formula & space group & system & theory & remark & result \\
\hline
Ca3Ag(CO3)4 & C2 & - & r²SCAN & - & bulk resistivity times mean free path along the axis where the product is largest 242 ×10⁻¹⁶ Ω m²; current spin polarisation P -100 % \\
Cr2PdTe6 & P-31m, trigonal & - & optB88-vdW & - & magnetic moment 0.6 μ_B/atom \\
cesium tetrathioarsenate(010) surface & Pnma, orthorhombic & - & r²SCAN+rVV10 & - & surface formation energy 0.3 J m⁻² \\
Fm-3m TaC(100) on I4/mmm La2O2Te(101) & - & - & r²SCAN+rVV10 & - & minimum atom–atom distance between film and substrate 1.95 Å; interfacial dipole energy 1.51 eV \\
Pt12Zn3Ge & P4/mmm, tetragonal & - & r²SCAN & - & Pt 5d electron count per atom (filled states) 9.0; DOS-weighted average of E − E_F over occupied Pt 5d states -3.38 eV; Zn 3d electron count per atom (filled states) 10; DOS-weighted average of E − E_F over occupied Zn 3d states -7.07 eV; Ge 4s electron count per atom (filled states) 1.6; DOS-weighted average of E − E_F over occupied Ge 4s states -8.57 eV \\
Ti2TaPt & Ama2, orthorhombic & - & r²SCAN & - & electronic density of states at the Fermi level N(E_F) 0.70 per eV per atom \\
Sc3Ni20B6 & Fm-3m, cubic & - & r²SCAN & - & electronic density of states at the Fermi level N(E_F) 0.56 per eV per atom \\
Zr3NiPt2ZnAl2(010) surface & Amm2, orthorhombic & top layer Zr, then Pt & r²SCAN & - & isotropic surface stress f (tensile positive) 1.6 N/m \\
Nb6IrAl & Pm-3 & (210) surface & r²SCAN & - & vacuum work function 4.1 eV \\
CaPd3Sn2 & C2/m, monoclinic & - & r²SCAN & - & Fermi-level density of states g(E_F) in the presence of SOC 0.46 per eV per atom \\
LaPd4CuSn2 & R-3m & - & r²SCAN & - & interband part of Im ε(ω) at a photon energy of 3 eV 8.6; interband part of Im ε(ω) at a photon energy of 5 eV 6.3 \\
PdCrO4 & Cmmm, orthorhombic & - & r²SCAN shifted to the HSE06 gap & - & theoretical absorption edge offset above E_g 0.41 eV; direct absorption edge (α = 10 μm⁻¹) 2.43 eV; linear absorption coefficient (direct transitions, 589 nm) 4.4 per μm; ideal solar conversion efficiency of a 0.5 micron thick PV cell without phonon-assisted absorption 19.5 % \\
C16H14N2NiO5 & P-1 & - & r²SCAN+rVV10 & - & energy above the hull (EAH) 148 meV/atom; cohesive energy E_c 5.20 eV/atom; crystallographic density D_x 1.77 g/cc \\
HfSnO4 & Cmmm, orthorhombic & Mn replacing Hf (MnHf) & r²SCAN with HSE06 band edges & further charges may be stable & number of unpaired electrons in the 0 charge state 3; number of unpaired electrons in the -1 charge state 4; number of unpaired electrons in the -2 charge state 5 \\
Ti8Bi & I4/mmm, tetragonal & - & r²SCAN & - & interband part of Im ε(ω) at a photon energy of 0.5 eV 47; interband part of Im ε(ω) at a photon energy of 0.75 eV 51; interband part of Im ε(ω) at a photon energy of 1 eV 44; interband part of Im ε(ω) at a photon energy of 1.25 eV 38; interband part of Im ε(ω) at a photon energy of 1.5 eV 30; interband part of Im ε(ω) at a photon energy of 2 eV 19 \\
antiperovskite Fe3PdN(111) surface & - & - & r²SCAN & - & surface formation energy 2.0 J m⁻² \\
MgZrZn2(110) surface & Fm-3m, cubic & 6.9 Å film & PBEsol & - & DOS within ~0.2 eV of E_F 0.607 states/eV per atom \\
Fe7Rh & Im-3m & - & r²SCAN & - & Fe 3d electron count per atom (filled states) 6.7; DOS-weighted average of E − E_F over occupied Fe 3d states -2.44 eV; Rh 4d electron count per atom (filled states) 8.4; DOS-weighted average of E − E_F over occupied Rh 4d states -3.22 eV \\
SbP2O6F & C2/c, monoclinic & - & r²SCAN & - & energy above the hull (EAH) 41 meV/atom; cohesive energy E_c 4.86 eV/atom; crystallographic density D_x 3.23 g/cc; spin-orbit-corrected formation energy per atom -2.127 eV/atom \\
InSbS4 & P2/m, monoclinic & - & r²SCAN+rVV10 & - & In 5s electron count per atom (filled states) 0.9; mean energy of the filled indium 5s states measured from the valence band edge -6.03 eV; In 5p electron count per atom (filled states) 1.6; Sb 5s electron count per atom (filled states) 1.4; mean energy of the filled antimony 5s states measured from the valence band edge -10.12 eV; Sb 5p electron count per atom (filled states) 2.5 \\
MgBeSn2As4 & I-4, tetragonal & H interstitial (H_i), in the growth that favours it most & r²SCAN+rVV10 with HSE06 band edges & - & formation energy at the VBM for charge state +1 1.02 eV; formation energy at the VBM for charge state 0 2.14 eV; formation energy at the VBM for charge state -1 2.75 eV \\
NbRhPtZn & I-4m2 & - & WC & - & theoretical electronic band gap 0.0 eV \\
Na3Bi2ScO6 & C2/m, monoclinic & - & r²SCAN & - & cell volume per atom 14 A^3/atom \\
barium bromate & C2/c, monoclinic & conduction-band electrons & r²SCAN + SOC & - & thermopower at 900 K for a doping level of 1e+18 cm⁻³ -751 μV K⁻¹; thermopower at 900 K for a doping level of 1e+19 cm⁻³ -553 μV K⁻¹; thermopower at 900 K for a doping level of 1e+20 cm⁻³ -354 μV K⁻¹; thermopower at 900 K for a doping level of 1e+21 cm⁻³ -157 μV K⁻¹ \\